Calculated properties

## Cu₂WTe₄ (space group I4̄2m)
r2SCAN+rVV10 shifted to the HSE06 gap results
refractive index at long wavelengths: 3.39
electronic permittivity: 11.5
refractive index at 589 nm: 4.98
birefringence at long wavelengths: 0.088
birefringence at 589 nm: 0.250
onset of direct absorption at 1 per μm: 1.34 eV

## Tl₂CdBr₂Cl₂ (space group Ama2)
r2SCAN+rVV10 shifted to the HSE06 gap results
refractive index at long wavelengths: 2.04
electronic permittivity: 4.15
refractive index at 589 nm: 2.11
birefringence at long wavelengths: 0.040
birefringence at 589 nm: 0.047
Abbe number: 19